DFT results

| crystal | symmetry | case | theory | remark | total magnetic moment per atom [μB per atom] |
|---|---|---|---|---|---|
| MnSbS2Cl | Pnma, no. 62 | (010)-oriented surface, 3.8 Å thick | DFT-HSE06 | not the ground state | 1.00 |
| intermetallic Co2FeNi6 | P-1, no. 2 | - | SOGGA11 | - | 1.04 |
| Heusler Zn2MgY | - | - | DFT-r2SCAN | - | 0.00 |
| EuZnCl4 | I41/a | - | r2SCAN+rVV10 | - | 1.17 |